At the r2SCAN+U level, Ba2Cu2CrF12 (space group P-1) shows an energy above hull of 5 meV/atom and a density of 4.99 g/cm³.

According to r2SCAN+rVV10, the cesium potassium lutetium chloride Cs2KLuCl6 (space group Fm-3m, no. 225) has an electron density of states mass of 0.68 m_e, an effective density of conduction states at 300 K of 1.4e+19 per cm³, a distance to the next conduction band of 0.00 eV, a hole mass of 3.1 m_e, a hole density of states mass of 11 m_e and an effective density of valence states at 300 K of 8.7e+20 per cm³.

According to G0W0 with spin-orbit coupling, the silver magnesium gallium telluride AgMgGaTe3 (space group Cc, no. 9) has a theoretical band gap of 1.69 eV.

According to r2SCAN+rVV10, C12H8Br2GeN2 (space group C2/c) has a nearest neighbours (H–C) of 1.08 Å, a nearest neighbours (N–C) of 1.33 Å, a nearest neighbours (C–C) of 1.36 Å, a nearest neighbours (N–Ge) of 2.10 Å and a nearest neighbours (Ge–Br) of 2.75 Å.

At the r2SCAN+rVV10 level, Y5AsTe4 (space group I4/mmm, no. 139) shows a field gradient Vzz (As) of -7.02 ×10²¹ V/m², a field gradient's asymmetry (As) of 0.00, a quadrupole coupling size (As) of 52.8 MHz and a highest NQR line (As) of 26.4 MHz.

According to r2SCAN+rVV10, C8H6N2O4 (space group C222_1, no. 20) has a mean Bader charge (C) of 0.47 e, a mean Bader charge (H) of 0.28 e, a mean Bader charge (O) of -0.98 e and a mean Bader charge (N) of -0.78 e.

At the r2SCAN with HSE06's shift level, As–Sb–Te–Se glass (25 at.% As, 25 at.% Sb, 25 at.% Te and 25 at.% Se) (remark: a learned potential made the glass; this method failed a lab check: Tauc gap, between like materials) shows a theoretical Tauc gap of 0.879 eV.

According to LAK, the cesium scandium oxide CsScO2 (space group R-3m, no. 166) has a theoretical smallest direct gap of 3.238 eV.